{"compound": "InNi2", "space_group": "Fd-3m", "method": "LDA", "unit-cell volume [Å³]": 311.3, "number of formula units Z": 8}
{"compound": "MgZn5Se6", "space_group": "P3m1", "method": "r2SCAN", "volume of the unit cell (Z = 1) [Å³]": 279.9}
{"compound": "AuCd2Pd", "space_group": "Fmmm", "method": "r2SCAN", "unit cell volume [Å³]": 284.6, "number of atoms in the cell": 16}
{"compound": "ZnBe4Se5", "space_group": "I-4m2", "method": "SevenNet-l3i5 (machine-learned potential)", "cell volume V (Z = 2) [Å³]": 372.5, "volume per atom [Å³]": 18.62}
{"compound": "Na2RbSbS4", "space_group": "I-42m", "method": "r²SCAN+rVV10", "unit cell volume (16 atoms) [Å³]": 444.3}
{"compound": "Y4GaInSb6", "space_group": "Cm", "method": "r2SCAN", "unit cell volume [Å³]": 841.6, "number of atoms in the cell": 24}
{"compound": "V3ZrSi4", "space_group": "Pmm2", "method": "PET-OMat-S (machine-learned potential)", "remark": "doubtful: it relaxed to a cell whose proportions differ from the given one's by over 8%", "volume of the unit cell (Z = 1) [Å³]": 117.1}
{"compound": "RbCdTlCl6", "space_group": "P312", "method": "LDA", "remark": "doubtful: it relaxed to a cell whose proportions differ from the given one's by over 8%", "unit cell volume (Z = 1) [Å³]": 265.7}